the gallium aluminum nitride GaAl2N3 [I4/mmm] (-0.75% biaxial strain in the (100) plane) was studied in DFT-PBE (remark: doubtful), where its directionally averaged hole effective mass (harmonic mean) equals 0.743 m0.

Within DFT (LDA), ordered Sn0.5Si0.5O2 [C2] is found to have a directionally averaged hole effective mass (harmonic mean) of 3.869 m0.

LiBGeO4 [I-4] was studied in WC (remark: doubtful), where its directionally averaged hole effective mass (harmonic mean) equals 3.911 m0.

ordered MgSi0.5Ge0.5O3 [Cm] was studied in DFT-PBEsol, where its directionally averaged hole effective mass (harmonic mean) equals 2.696 m0, its shear modulus (VRH average) equals 75.47 GPa, its VRH-averaged elastic modulus E equals 189.4 GPa, its highest Γ-point phonon frequency of the simulation cell equals 989.6 cm-1, its formation energy referenced to the C2/m phases of MgGeO3 and MgSiO3 equals 10.62 meV/atom and its νH equals 0.255.

Within DFT (LDA), wurtzite BP is found to have a directionally averaged hole effective mass (harmonic mean) of 0.368 m0.

the magnesium beryllium sulfide MgBeS4 [P21/c] was studied in DFT-PBE (remark: doubtful), where its directionally averaged hole effective mass (harmonic mean) equals 0.507 m0.

Within WC, zinc blende BN is found to have a directionally averaged hole effective mass (harmonic mean) of 0.522 m0.

Within DFT-r2SCAN, ordered Si0.5Ge0.5 [C2/c] (at 0.5 GPa) is found to have a directionally averaged hole effective mass (harmonic mean) of 0.161 m0.

the indium gallium nitride In2GaN3 [I4/mmm] was studied in DFT (LDA), where its directionally averaged hole effective mass (harmonic mean) equals 0.885 m0.

2H-SnS2 (-1.5% biaxial strain in the (0001) plane, other dimensions held) was studied in LDA (VWN), where its directionally averaged hole effective mass (harmonic mean) equals 0.757 m0.

Al3PSb2 [I-4m2] was studied in LAK, where its directionally averaged hole effective mass (harmonic mean) equals 0.251 m0.

Within DFT-r2SCAN, cubic SrTiO3 [Pm-3m] (remark: doubtful) is found to have a directionally averaged hole effective mass (harmonic mean) of 1.150 m0.

Within DFT (LDA), cubic BAs [F-43m] (at 6 GPa) is found to have a directionally averaged hole effective mass (harmonic mean) of 0.240 m0.

Within DFT-PBEsol, T2-MgAl2C2 is found to have a directionally averaged hole effective mass (harmonic mean) of 0.607 m0, a shear modulus (VRH average) of 94.98 GPa, a VRH-averaged elastic modulus E of 231.9 GPa, an elastic tensor component C11 of 337.9 GPa and an elastic tensor component C12 of 90.09 GPa.

Within PBE+D3(BJ), WMoS2Se2 [Pm] (-4.5% biaxial strain in the (001) plane, other dimensions held) is found to have a directionally averaged hole effective mass (harmonic mean) of 0.979 m0, a strain energy per atom of 69.34 meV/atom and a mean in-plane normal stress in the tension-positive convention of -14.59 GPa.

Mg2HgO3 [Immm] was studied in mBJ, where its directionally averaged hole effective mass (harmonic mean) equals 1.387 m0.